crystal	symmetry	system	theory	result
Ru2NiAl3	P4/mmm	-0.8% uniaxial strain along [001]	MACE-MPA-0 (machine-learned potential)	elastic strain energy 0.791 meV atom⁻¹; uniaxial tensile stress (negative in compression) -2.456 GPa
SrHOF	P63mc	+4.5% shear strain between [1-100] and [11-20]	PET-OMat-S (machine-learned potential)	elastic strain energy 1.768 meV atom⁻¹; shear stress σs 0.870 GPa